{"formula": "trigonal ordered MoTe₀.₅Se₀.₅S", "sg": "#156", "xc": "r2SCAN+rVV10", "convex hull distance ΔE_hull [meV/atom]": 56, "cohesive energy per atom [eV per atom]": 4.60, "DOS(E_F) [per eV per atom]": 0.07, "unrenormalized Sommerfeld coefficient γ_0 [mJ/(mol K²)]": 0.48, "density ρ [g/cm³]": 6.27, "E_form (SOC) [eV per atom]": -0.701}
{"formula": "rhombohedral CaLaY₂", "sg": "#160", "xc": "r2SCAN", "convex hull distance ΔE_hull [meV/atom]": 57, "cohesive energy per atom [eV per atom]": 3.51, "DOS(E_F) [per eV per atom]": 1.02, "unrenormalized Sommerfeld coefficient γ_0 [mJ/(mol K²)]": 9.56, "density ρ [g/cm³]": 4.02}
{"formula": "tetragonal Pt₄GaSn", "sg": "#123", "xc": "r2SCAN", "convex hull distance ΔE_hull [meV/atom]": 56, "cohesive energy per atom [eV per atom]": 5.27, "DOS(E_F) [per eV per atom]": 0.32, "unrenormalized Sommerfeld coefficient γ_0 [mJ/(mol K²)]": 4.50, "density ρ [g/cm³]": 14.94, "E_form (SOC) [eV per atom]": -0.419}
{"formula": "orthorhombic YCuAl₂", "sg": "#63", "xc": "r2SCAN", "convex hull distance ΔE_hull [meV/atom]": 27, "cohesive energy per atom [eV per atom]": 4.29, "DOS(E_F) [per eV per atom]": 0.49, "unrenormalized Sommerfeld coefficient γ_0 [mJ/(mol K²)]": 4.60, "density ρ [g/cm³]": 4.53}
{"formula": "orthorhombic AgAu₅Zn₂", "sg": "#71", "xc": "r2SCAN", "convex hull distance ΔE_hull [meV/atom]": 50, "cohesive energy per atom [eV per atom]": 2.97, "DOS(E_F) [per eV per atom]": 0.28, "unrenormalized Sommerfeld coefficient γ_0 [mJ/(mol K²)]": 5.20, "density ρ [g/cm³]": 15.03, "E_form (SOC) [eV per atom]": -0.112}
{"formula": "tetragonal YRu₂Si₂", "sg": "#139", "xc": "r2SCAN", "convex hull distance ΔE_hull [meV/atom]": 0.0, "cohesive energy per atom [eV per atom]": 6.18, "DOS(E_F) [per eV per atom]": 0.42, "unrenormalized Sommerfeld coefficient γ_0 [mJ/(mol K²)]": 4.95, "density ρ [g/cm³]": 6.97}
{"formula": "rhombohedral Na₃Ce₃TiS₈", "sg": "#166", "xc": "r2SCAN", "convex hull distance ΔE_hull [meV/atom]": 41, "cohesive energy per atom [eV per atom]": 4.84, "DOS(E_F) [per eV per atom]": 0.46, "unrenormalized Sommerfeld coefficient γ_0 [mJ/(mol K²)]": 16.4, "density ρ [g/cm³]": 3.52}
{"formula": "orthorhombic CsNpTiTe₅", "sg": "#51", "xc": "r2SCAN+rVV10", "convex hull distance ΔE_hull [meV/atom]": 0.0, "cohesive energy per atom [eV per atom]": 3.95, "DOS(E_F) [per eV per atom]": 0.31, "unrenormalized Sommerfeld coefficient γ_0 [mJ/(mol K²)]": 5.84, "density ρ [g/cm³]": 6.44, "E_form (SOC) [eV per atom]": -1.042}
{"formula": "orthorhombic La₂Ni₂Ag", "sg": "#65", "xc": "r2SCAN", "convex hull distance ΔE_hull [meV/atom]": 0.0, "cohesive energy per atom [eV per atom]": 4.30, "DOS(E_F) [per eV per atom]": 0.80, "unrenormalized Sommerfeld coefficient γ_0 [mJ/(mol K²)]": 9.40, "density ρ [g/cm³]": 7.61}
{"formula": "tetragonal CaSc₂In₂", "sg": "#127", "xc": "r2SCAN", "convex hull distance ΔE_hull [meV/atom]": 98, "cohesive energy per atom [eV per atom]": 3.41, "DOS(E_F) [per eV per atom]": 0.54, "unrenormalized Sommerfeld coefficient γ_0 [mJ/(mol K²)]": 6.40, "density ρ [g/cm³]": 4.74}
{"formula": "Y2Fe17C3", "sg": "R-3m", "xc": "r2SCAN", "convex hull distance ΔE_hull [meV/atom]": 49, "cohesive energy per atom [eV per atom]": 5.07, "DOS(E_F) [per eV per atom]": 0.52, "unrenormalized Sommerfeld coefficient γ_0 [mJ/(mol K²)]": 26.8, "density ρ [g/cm³]": 7.03}
{"formula": "orthorhombic Y₂Cu₅Al₅", "sg": "#47", "xc": "r2SCAN", "convex hull distance ΔE_hull [meV/atom]": 0.0, "cohesive energy per atom [eV per atom]": 4.29, "DOS(E_F) [per eV per atom]": 0.27, "unrenormalized Sommerfeld coefficient γ_0 [mJ/(mol K²)]": 7.7, "density ρ [g/cm³]": 5.44}